DFT (r2SCAN) run on SrRhRuO₆ (#149) finished: field gradient Vzz (Sr) = -1.02 ×10²¹ V/m², field gradient's asymmetry (Sr) = 0.00, quadrupole coupling size (Sr) = 7.50 MHz, highest NQR line (Sr) = 1.25 MHz, field gradient Vzz (Rh) = -10.9 ×10²¹ V/m², field gradient's asymmetry (Rh) = 0.00
DFT (r2SCAN) run on NbVP (#189) finished: field gradient Vzz (Nb) = 5.10 ×10²¹ V/m², field gradient's asymmetry (Nb) = 0.49, quadrupole coupling size (Nb) = 39.5 MHz, highest NQR line (Nb) = 6.46 MHz, field gradient Vzz (V) = 1.31 ×10²¹ V/m², field gradient's asymmetry (V) = 0.92
DFT (r2SCAN) run on TiRuAl (Cmcm) finished: field gradient Vzz (Ti) = 0.58 ×10²¹ V/m², field gradient's asymmetry (Ti) = 0.43, quadrupole coupling size (Ti) = 3.49 MHz, highest NQR line (Ti) = 0.734 MHz, field gradient Vzz (Ru) = 0.63 ×10²¹ V/m², field gradient's asymmetry (Ru) = 0.18
DFT (r2SCAN) run on Y3ScIn2 (Cmmm) finished: field gradient Vzz (Sc) = -1.64 ×10²¹ V/m², field gradient's asymmetry (Sc) = 0.97, quadrupole coupling size (Sc) = 8.73 MHz, highest NQR line (Sc) = 1.68 MHz, field gradient Vzz (In) = 4.48 ×10²¹ V/m², field gradient's asymmetry (In) = 0.80
DFT (r2SCAN) run on RaPdTeO6 (P312) finished: field gradient Vzz (Ra) = -43.6 ×10²¹ V/m², field gradient's asymmetry (Ra) = 0.00, field gradient Vzz (Te) = 4.85 ×10²¹ V/m², field gradient's asymmetry (Te) = 0.00, field gradient Vzz (O) = -12.5 ×10²¹ V/m², field gradient's asymmetry (O) = 0.68
r2SCAN+rVV10 run on C20H12O5W (P-1) finished: field gradient Vzz (W) = 19.0 ×10²¹ V/m², field gradient's asymmetry (W) = 0.42
r2SCAN+U run on KNaFeO3 (C2/c) finished: field gradient Vzz (K) = 2.62 ×10²¹ V/m², field gradient's asymmetry (K) = 0.56, quadrupole coupling size (K) = 3.82 MHz, highest NQR line (K) = 2.01 MHz, field gradient Vzz (Na) = 0.98 ×10²¹ V/m², field gradient's asymmetry (Na) = 0.35
DFT (r2SCAN) run on Mn₄AsP₃ (#25) finished: field gradient Vzz (As) = -1.72 ×10²¹ V/m², field gradient's asymmetry (As) = 0.35, quadrupole coupling size (As) = 12.9 MHz, highest NQR line (As) = 6.60 MHz
r2SCAN+rVV10 run on AgIn₂Se₄ (#111) finished: field gradient Vzz (Ag) = -1.07 ×10²¹ V/m², field gradient's asymmetry (Ag) = 0.00, field gradient Vzz (In) = 4.16 ×10²¹ V/m², field gradient's asymmetry (In) = 0.41, quadrupole coupling size (In) = 77.6 MHz, highest NQR line (In) = 12.8 MHz
DFT (r2SCAN) run on Pd₂AsTe (#187) finished: field gradient Vzz (As) = 6.62 ×10²¹ V/m², field gradient's asymmetry (As) = 0.00, quadrupole coupling size (As) = 49.8 MHz, highest NQR line (As) = 24.9 MHz, field gradient Vzz (Te) = 1.56 ×10²¹ V/m², field gradient's asymmetry (Te) = 0.00
DFT (r2SCAN) run on Ti3Pd4Si4 (Immm) finished: field gradient Vzz (Pd) = -2.41 ×10²¹ V/m², field gradient's asymmetry (Pd) = 0.36, quadrupole coupling size (Pd) = 38.4 MHz, highest NQR line (Pd) = 11.3 MHz
DFT (r2SCAN) run on Y₃Zr₃TaN₈ (#166) finished: field gradient Vzz (Y) = -5.10 ×10²¹ V/m², field gradient's asymmetry (Y) = 0.59, field gradient Vzz (Zr) = 2.62 ×10²¹ V/m², field gradient's asymmetry (Zr) = 0.54, quadrupole coupling size (Zr) = 11.2 MHz, highest NQR line (Zr) = 3.18 MHz
r2SCAN+rVV10 run on Rb₂CaGeBr₆ (#225) finished: field gradient Vzz (Rb) = 0.00 ×10²¹ V/m², field gradient Vzz (Ca) = 0.00 ×10²¹ V/m², field gradient Vzz (Ge) = 0.00 ×10²¹ V/m², field gradient Vzz (Br) = 16.6 ×10²¹ V/m², field gradient's asymmetry (Br) = 0.00, quadrupole coupling size (Br) = 124 MHz
DFT (r2SCAN) run on LaRuGa5 (P4/mmm) finished: field gradient Vzz (La) = -2.32 ×10²¹ V/m², field gradient's asymmetry (La) = 0.00, quadrupole coupling size (La) = 11.6 MHz, highest NQR line (La) = 2.48 MHz, field gradient Vzz (Ru) = -0.53 ×10²¹ V/m², field gradient's asymmetry (Ru) = 0.00
DFT (r2SCAN) run on Sr3Y(BO3)3 (R-3) finished: field gradient Vzz (Sr) = 3.65 ×10²¹ V/m², field gradient's asymmetry (Sr) = 0.56, quadrupole coupling size (Sr) = 26.9 MHz, highest NQR line (Sr) = 4.37 MHz, field gradient Vzz (B) = 2.70 ×10²¹ V/m², field gradient's asymmetry (B) = 0.17
DFT (r2SCAN) run on Mg₃Ag₅Sn (#193) finished: field gradient Vzz (Mg) = -0.78 ×10²¹ V/m², field gradient's asymmetry (Mg) = 0.73, quadrupole coupling size (Mg) = 3.75 MHz, highest NQR line (Mg) = 1.04 MHz
DFT (r2SCAN) run on RuRh9Pt2 (P4/mmm) finished: field gradient Vzz (Ru) = -0.83 ×10²¹ V/m², field gradient's asymmetry (Ru) = 0.00, quadrupole coupling size (Ru) = 9.19 MHz, highest NQR line (Ru) = 2.76 MHz
DFT (r2SCAN) run on HfTiPd2 (P4/mmm) finished: field gradient Vzz (Hf) = -5.34 ×10²¹ V/m², field gradient's asymmetry (Hf) = 0.19, quadrupole coupling size (Hf) = 435 MHz, highest NQR line (Hf) = 93.0 MHz, field gradient Vzz (Ti) = 1.69 ×10²¹ V/m², field gradient's asymmetry (Ti) = 0.31
DFT (r2SCAN) run on NbPtGe (#62) finished: field gradient Vzz (Nb) = 2.50 ×10²¹ V/m², field gradient's asymmetry (Nb) = 0.48, quadrupole coupling size (Nb) = 19.3 MHz, highest NQR line (Nb) = 3.16 MHz, field gradient Vzz (Ge) = 2.36 ×10²¹ V/m²
r2SCAN+rVV10 run on Rb₂YbCdAs₂ (#115) finished: field gradient Vzz (As) = -16.3 ×10²¹ V/m², field gradient's asymmetry (As) = 0.82, quadrupole coupling size (As) = 123 MHz, highest NQR line (As) = 67.8 MHz
DFT (r2SCAN) run on Mg₃₀CdZnO₃₂ (#123) finished: field gradient Vzz (Cd) = 0.154 ×10²¹ V/m², field gradient's asymmetry (Cd) = 0.00, field gradient Vzz (Zn) = 0.87 ×10²¹ V/m², field gradient's asymmetry (Zn) = 0.00, quadrupole coupling size (Zn) = 2.57 MHz, highest NQR line (Zn) = 0.771 MHz
r2SCAN+rVV10 run on Rb₄ScPu₃S₈ (#166) finished: field gradient Vzz (Sc) = 0.49 ×10²¹ V/m², field gradient's asymmetry (Sc) = 0.00, quadrupole coupling size (Sc) = 2.60 MHz, highest NQR line (Sc) = 0.557 MHz
DFT (r2SCAN) run on YZr₄Ru₅ (#123) finished: field gradient Vzz (Y) = -2.60 ×10²¹ V/m², field gradient's asymmetry (Y) = 0.00
DFT (r2SCAN) run on Ca₂Pt₆SiB (#166) finished: field gradient Vzz (B) = -0.10 ×10²¹ V/m², field gradient's asymmetry (B) = 0.00, quadrupole coupling size (B) = 0.097 MHz, highest NQR line (B) = 0.049 MHz
r2SCAN+rVV10 run on CdGa2Br2Cl6 (P-3) finished: field gradient Vzz (Cd) = -0.169 ×10²¹ V/m², field gradient's asymmetry (Cd) = 0.00, field gradient Vzz (Ga) = -5.64 ×10²¹ V/m², field gradient's asymmetry (Ga) = 0.00, quadrupole coupling size (Ga) = 23.3 MHz, highest NQR line (Ga) = 11.7 MHz
r2SCAN+rVV10 run on TlInPaBr₆ (#163) finished: field gradient Vzz (Tl) = 5.08 ×10²¹ V/m², field gradient's asymmetry (Tl) = 0.00, field gradient Vzz (In) = 1.72 ×10²¹ V/m², field gradient's asymmetry (In) = 0.00, quadrupole coupling size (In) = 32.2 MHz, highest NQR line (In) = 5.36 MHz
r2SCAN+U run on Ra4CaCu2O6(CO3) (Amm2) finished: field gradient Vzz (C) = 3.11 ×10²¹ V/m², field gradient's asymmetry (C) = 0.00
DFT (r2SCAN) run on agricolaite (K₄UO₂(CO₃)₃) finished: field gradient Vzz (U) = 97.2 ×10²¹ V/m², field gradient's asymmetry (U) = 0.05
DFT (r2SCAN) run on LaIrPH (P4/nmm) finished: field gradient Vzz (La) = -2.29 ×10²¹ V/m², field gradient's asymmetry (La) = 0.00, quadrupole coupling size (La) = 11.4 MHz, highest NQR line (La) = 2.44 MHz, field gradient Vzz (P) = -3.11 ×10²¹ V/m², field gradient's asymmetry (P) = 0.00
r2SCAN+rVV10 run on C₂₀H₁₂ClNO₄S (#2) finished: field gradient Vzz (N) = -6.53 ×10²¹ V/m², field gradient's asymmetry (N) = 0.18, quadrupole coupling size (N) = 3.23 MHz, highest NQR line (N) = 2.57 MHz, field gradient Vzz (S) = -19.5 ×10²¹ V/m², field gradient's asymmetry (S) = 0.95
DFT (r2SCAN) run on TiFeRhPt (#119) finished: field gradient Vzz (Ti) = -1.09 ×10²¹ V/m², field gradient's asymmetry (Ti) = 0.00, quadrupole coupling size (Ti) = 6.51 MHz, highest NQR line (Ti) = 1.40 MHz, field gradient Vzz (Fe) = 5.75 ×10²¹ V/m², field gradient's asymmetry (Fe) = 0.00
DFT (r2SCAN) run on Sc₂Co₃Rh (#194) finished: field gradient Vzz (Sc) = 0.14 ×10²¹ V/m², field gradient's asymmetry (Sc) = 0.00, quadrupole coupling size (Sc) = 0.722 MHz, highest NQR line (Sc) = 0.155 MHz, field gradient Vzz (Co) = -1.07 ×10²¹ V/m², field gradient's asymmetry (Co) = 0.31